Calculated properties

| crystal | symmetry | theory | result |
|---|---|---|---|
| rhombohedral FeNiSi4 | R-3m, no. 166 | DFT (r2SCAN) | convex hull distance ΔE_hull 33 meV per atom; cohesive energy 4.95 eV atom⁻¹; electronic density of states at the Fermi level N(EF) 0.40 per eV per atom; band-structure Sommerfeld coefficient γ_band 5.70 mJ/(mol K²); theoretical density 4.93 g/cm³ |
| orthorhombic LiScSiO4 | Pnma, no. 62 | r²SCAN, quasi-harmonic to first order, at constant pressure, with the electrons' part, if any | Cp(300 K) from r2SCAN 122.5 J/(mol K) |
| hexagonal V3AsSe3 | P63/m, no. 176 | DFT (r2SCAN) | convex hull distance ΔE_hull 59 meV per atom; cohesive energy 4.36 eV atom⁻¹; electronic density of states at the Fermi level N(EF) 0.54 per eV per atom; band-structure Sommerfeld coefficient γ_band 8.89 mJ/(mol K²); theoretical density 5.37 g/cm³ |
| TaRu | Cmcm | PBEsol+DMFT | electronic specific heat coefficient 3.214 mJ/(mol K²) |
| Cu3Si | Pmmn | DFT (r2SCAN) | S_vib(50 K) 8.8 J/(mol K); S_vib(100 K) 36.4 J/(mol K); S_vib(200 K) 87.2 J/(mol K); S_vib(298 K) 122.8 J/(mol K); S_vib(600 K) 190.0 J/(mol K); S_vib(1000 K) 240.4 J/(mol K) |
| hexagonal Ba3Sr3In2Ga | P-62m, no. 189 | DFT (r2SCAN) | convex hull distance ΔE_hull 82 meV per atom; cohesive energy 2.46 eV atom⁻¹; electronic density of states at the Fermi level N(EF) 0.48 per eV per atom; band-structure Sommerfeld coefficient γ_band 10.26 mJ/(mol K²); theoretical density 4.28 g/cm³ |
| RhAu3Sn6 | P21/c | DFT (r2SCAN) | convex hull distance ΔE_hull 56 meV per atom; cohesive energy 3.68 eV atom⁻¹; electronic density of states at the Fermi level N(EF) 0.38 per eV per atom; band-structure Sommerfeld coefficient γ_band 9.0 mJ/(mol K²); theoretical density 10.22 g/cm³; formation energy per atom including spin-orbit coupling -0.154 eV atom⁻¹ |
| orthorhombic barium zinc oxysulfide (BaZnOS) | Cmcm, no. 63 | DFT (r2SCAN) | S_vib(50 K) 12.8 J/(mol K); S_vib(100 K) 41.6 J/(mol K); S_vib(200 K) 90.4 J/(mol K); S_vib(298 K) 124.8 J/(mol K); S_vib(600 K) 190.4 J/(mol K); S_vib(1000 K) 240.8 J/(mol K) |
| orthorhombic Pt2InGa | Pmmn, no. 59 | DFT (r2SCAN) | convex hull distance ΔE_hull 0.0 meV per atom; cohesive energy 4.83 eV atom⁻¹; electronic density of states at the Fermi level N(EF) 0.27 per eV per atom; band-structure Sommerfeld coefficient γ_band 2.56 mJ/(mol K²); theoretical density 12.99 g/cm³; formation energy per atom including spin-orbit coupling -0.647 eV atom⁻¹ |
| rhombohedral BaPd3Si5 | R3m, no. 160 | PET-MAD, harmonic, at constant volume, on a structure that the potential relaxed and DFT didn't | constant-volume heat capacity CV at 298 K (MLIP, harmonic approximation) 202.5 J/(mol K) |
| tetragonal Zr2TiAg3 | P4/mmm, no. 123 | PBEsol+DMFT | electronic specific heat coefficient 21.318 mJ/(mol K²) |
| perovskite gadolinium scandium oxide (GdScO3) | - | hybrid HSE06, quasi-harmonic to first order, at constant pressure, with the electrons' part, if any | constant-pressure heat capacity Cp at 300 K (HSE06) 101.0 J/(mol K) |
| Cr3NAs | I4/mcm | PBEsol+DMFT | electronic specific heat coefficient 30.195 mJ/(mol K²) |
| cubic RuNi3Al4 | Im-3m, no. 229 | PBEsol+DMFT | electronic specific heat coefficient 10.328 mJ/(mol K²) |
| Sn2SeS | P21/m | r²SCAN+rVV10 | S_vib(50 K) 29.6 J/(mol K); S_vib(100 K) 71.2 J/(mol K); S_vib(200 K) 129.2 J/(mol K); S_vib(298 K) 166.8 J/(mol K); S_vib(600 K) 235.2 J/(mol K); S_vib(1000 K) 286.0 J/(mol K) |
| tetragonal Ba3Pd2O7 | I4/mmm, no. 139 | DFT (r2SCAN) | convex hull distance ΔE_hull 90 meV per atom; cohesive energy 4.63 eV atom⁻¹; electronic density of states at the Fermi level N(EF) 0.56 per eV per atom; band-structure Sommerfeld coefficient γ_band 15.8 mJ/(mol K²); theoretical density 6.96 g/cm³ |